When Li incorporated on the Cd sublattice in tetragonal ordered Mg0.5Cd0.5Te (space group I-42d) is calculated with r²SCAN+rVV10 with HSE06 band edges (remark: further charges may be stable), the unpaired electrons (charge 0) is 1 and the unpaired electrons (charge -1) is 0.00.
We ran r²SCAN with HSE06 band edges on interstitial Rb in Rb2PdF6 (space group Fm-3m) (remark: further charges may be stable) and found that its unpaired electrons (charge +1) is 0.00 and its unpaired electrons (charge 0) is 1.